{"formula": "Sr2CaPtO6", "sg": "P2_1/c", "xc": "DFT (r2SCAN)", "single-crystal elastic constant C46 [GPa]": 4.3}
{"formula": "La3Pd2Si2N3", "sg": "I4/mmm", "xc": "DFT (r2SCAN)", "single-crystal elastic constant C11 [GPa]": 179, "single-crystal elastic constant C12 [GPa]": 101, "single-crystal elastic constant C13 [GPa]": 104, "single-crystal elastic constant C33 [GPa]": 303, "single-crystal elastic constant C44 [GPa]": 70.6, "single-crystal elastic constant C66 [GPa]": 66.6}